Simulation summary

Formula	Space group	Functional	Result
TlYCrBr6	C2	r2SCAN+U+rVV10	volume of the conventional unit cell 604.6 Å³; number of formula units Z 2; volume per atom 33.59 Å³
orthorhombic Al2Si	Imma, orthorhombic	DFT-r2SCAN	volume of the conventional unit cell 2713 Å³; number of formula units Z 52
Li3AlP2	Ibam	DFT-r2SCAN	volume of the conventional unit cell (Z = 4) 392.7 Å³
trigonal ZnSnCl6	P-3, trigonal	DFT-PBEsol	volume of the conventional unit cell 589.3 Å³; number of atoms in the cell 24
rhombohedral TaNb3C3	R3m, rhombohedral	r2SCAN+SOC	volume of the conventional unit cell (hexagonal axes) 261.2 Å³; number of formula units Z 3
cubic caesium germanium bromide	Pm-3m, cubic	PET-OMAD-S (machine-learned potential)	volume of the conventional unit cell 163.4 Å³; number of formula units Z 1; volume per atom 32.69 Å³
α-YDS	-	DFT-r2SCAN	volume of the conventional unit cell 525.8 Å³; number of formula units Z 4
NaLiBe2Sb2	P-3m1	DFT-PBEsol	volume of the conventional unit cell (6 atoms) 116.4 Å³
yttrium iron garnet (Y3Fe5O12)	-	DFT-PBE	volume of the conventional unit cell 1914 Å³; number of formula units Z 8
triclinic NaVWO6	P1, triclinic	DFT-r2SCAN	volume of the conventional unit cell (9 atoms) 108.4 Å³; volume per atom 12.04 Å³
tetragonal C2H12Cl4N4O2OsS2	P-4, tetragonal	r2SCAN+rVV10	volume of the conventional unit cell (Z = 2) 641.5 Å³; volume per atom 11.88 Å³
monoclinic Mg2GeSiO6	P21/c, monoclinic	DFT-PBEsol	volume of the conventional unit cell 174.3 Å³; number of atoms in the cell 20
monoclinic K2Cu7Sn2O12	C2/m, monoclinic	r2SCAN+U+rVV10	volume of the conventional unit cell (46 atoms) 650.0 Å³; volume per atom 14.13 Å³
tetragonal Pd3PtGeSi3	P4mm, tetragonal	DFT-PBEsol	volume of the conventional unit cell 115.6 Å³; number of formula units Z 1
tetragonal CoMoSi4	P4/mmm, tetragonal	MACE-MPA-0 (machine-learned potential)	volume of the conventional unit cell (Z = 1) 75.25 Å³; volume per atom 12.54 Å³
rhombohedral SrLuTcH6	R3m, rhombohedral	DFT-r2SCAN	volume of the conventional unit cell (hexagonal axes, 54 atoms) 605.3 Å³
orthorhombic SrCaSi	Pnma, orthorhombic	DFT (LDA)	volume of the conventional unit cell (Z = 4) 337.1 Å³
AgGaS2O8	C2/m	DFT-PBEsol	volume of the conventional unit cell 300.0 Å³; number of atoms in the cell 24
cubic NiV	Pm-3m, cubic	DFT-PBEsol	volume of the conventional unit cell 23.78 Å³; number of atoms in the cell 2; volume per atom 11.89 Å³
rhombohedral CdZnS2	R3m, rhombohedral	PET-MAD-S 1.6+D3(BJ) (machine-learned potential)	volume of the conventional unit cell (hexagonal axes) 264.1 Å³; number of formula units Z 3
orthorhombic LaMgGaTe4	I222, orthorhombic	r2SCAN+rVV10	volume of the conventional unit cell 442.0 Å³; number of atoms in the cell 14; volume per atom 31.57 Å³
hexagonal Fe3AlSn2	P6/mmm, hexagonal	DFT-PBEsol	volume of the conventional unit cell (Z = 1) 97.46 Å³; volume per atom 16.24 Å³
trigonal Sr2AsNbTe6	P-3m1, trigonal	MACE-MPA-0 (machine-learned potential)	volume of the conventional unit cell 331.7 Å³; number of formula units Z 1
orthorhombic Ni3Li3Ga2	Pmmm, orthorhombic	DFT-r2SCAN	volume of the conventional unit cell (8 atoms) 94.70 Å³
tetragonal ScRh4Al8	I4/mmm, tetragonal	DFT-PBE	volume of the conventional unit cell (Z = 2) 403.8 Å³
Sc3AlN4	Pm	r2SCAN+D3(BJ)	volume of the conventional unit cell 99.52 Å³; number of atoms in the cell 8
triclinic CuIrO3	P-1, triclinic	DFT-r2SCAN	volume of the conventional unit cell 107.8 Å³; number of formula units Z 2
B2 YIr	Pm-3m	DFT (LDA)	volume of the conventional unit cell 37.71 Å³; number of atoms in the cell 2
rock-salt silver monofluoride	Fm-3m, cubic	PBE0	volume of the conventional unit cell 124.4 Å³; number of atoms in the cell 8; volume per atom 15.55 Å³
hexagonal BaLi2Si	P63/mmc, hexagonal	DFT-PBEsol	volume of the conventional unit cell (8 atoms) 188.5 Å³
A15 Mo3Ge	Pm-3n	DFT-PBEsol	volume of the conventional unit cell 118.1 Å³; number of atoms in the cell 8
Sc6Pt4AlGa	C2/m	DFT-HSE06	volume of the conventional unit cell 453.0 Å³; number of formula units Z 2